Simulation summary

Crystal  Space group  Method  Colour CIELAB (L*)  Colour CIELAB (a*)  Colour CIELAB (b*)  Colour CIELAB (C*)
ordered Sr0.4Ca0.6GaSi  P-6m2  DFT (r2SCAN)  71  -6  0.00  6
YNi2Zn2 intermetallic  I4/mmm  DFT (r2SCAN)  81  1  5  5
Pd5As  C2/m  DFT (r2SCAN)  82  0.00  5  5
Ca2Ru5Ga9 intermetallic  I4/mmm  DFT (r2SCAN)  77  -3  6  7
KLi2Au2As2 (potassium lithium gold arsenide)  R-3m  DFT (r2SCAN)  67  0.00  14  14
LiMg2Rh  Fm-3m  DFT (r2SCAN)  86  -2  10  10